First-principles data

| Compound | Symmetry | Theory | Result |
|---|---|---|---|
| BaCdPF | P4/nmm | HSE06 hybrid DFT | computed VBM–CBM gap 1.86 eV |
| K3O6PuRb2 | C2/m | r2SCAN+U | E_form -2.07 eV/atom |